We ran r²SCAN on AuCuIn2Pb4 in P3m1 and found that its volume of the unit cell (Z = 1) is 216.1 Å³.

When TiAu6 in P4/n is calculated with r²SCAN, the volume of the unit cell is 1200 Å³, the number of formula units Z is 10 and the volume per atom is 17.15 Å³.

When Cd2SnO4 in Pbam is calculated with PBE0, the conventional cell volume (14 atoms) is 177.1 Å³.

We ran r²SCAN+rVV10 on RaMgCl4 in I41/a and found that its unit cell volume is 713.5 Å³, its number of formula units Z is 4 and its volume per atom is 29.73 Å³.

When Li3Tl3MgBr8 in R-3m is calculated with r²SCAN+rVV10, the cell volume V (hexagonal axes, 45 atoms) is 1262 Å³ and the volume per atom is 28.05 Å³.

When RbCuCl4 in C2/c is calculated with r²SCAN, the volume of the unit cell (24 atoms) is 653.5 Å³ and the volume per atom is 27.23 Å³.

We ran r²SCAN on fluorite-type titanium hydride and found that its unit-cell volume is 85.68 Å³ and its number of formula units Z is 4.

We ran r²SCAN-L on CoPdAs in P4/nmm and found that its conventional cell volume (6 atoms) is 83.99 Å³.

We ran r²SCAN on Mg7Pd in Im-3m and found that its unit cell volume is 319.8 Å³, its number of atoms in the cell is 16 and its volume per atom is 19.99 Å³.

When Mg2ZnHg3O6 in C2/m is calculated with r²SCAN, the volume of the conventional unit cell is 320.8 Å³, the number of atoms in the cell is 24 and the volume per atom is 13.37 Å³.

We ran MS-B86bl on ZrTi3Co2Pb2 in Pm and found that its unit cell volume is 146.8 Å³ and its number of formula units Z is 1.

We ran r²SCAN on Sc2ZrTiAg8 in I4/mmm and found that its unit-cell volume is 438.0 Å³ and its number of formula units Z is 2.

We ran GGA-PBEsol on SnZnHgTe3 in Imm2 and found that its volume of the conventional unit cell (12 atoms) is 420.7 Å³.

We ran LDA on 1T-FeCl2 in P-3m1 and found that its unit cell volume (Z = 1) is 56.01 Å³ and its volume per atom is 18.67 Å³.

We ran MEAM (force field) on B2 LiMg and found that its unit cell volume is 39.55 Å³, its number of atoms in the cell is 2 and its volume per atom is 19.77 Å³.

When CoPt4Ni2Cu in P4mm is calculated with EAM (force field), the cell volume V (8 atoms) is 101.8 Å³.